Computed values

formula & space group & theory & remark & result \\
\hline
Zr5Mn4Au & P4/mmm & r²SCAN & - & total spin moment per formula unit 0.00 μB \\
double perovskite BiYBa$_{2}$O$_{6}$ & No. 225 & r2SCAN+rVV10 & - & total magnetic moment per formula unit 0.00 μB \\
CoEuGe$_{3}$ & No. 107 & r²SCAN & - & magnetic moment 0.00 μB/formula unit \\
VWS2Se2 & P3m1 & LDA & - & net magnetic moment 0.43 μB per formula unit \\
IrSrBa$_{2}$O$_{6}$ & No. 225 & LAK & other calculations of this phase find no net moment & net magnetic moment 2.99 μB per formula unit \\
H$_{3}$OPbI$_{3}$ & No. 161 & r²SCAN & - & net magnetic moment 0.00 μB per formula unit \\
Nd4Zn3Al & Im-3m & r²SCAN & 4f moments left out & magnetic moment 0.00 μB per formula unit \\
ZrTi4Co & P4/mmm & HSE & - & magnetic moment 0.35 μB per formula unit \\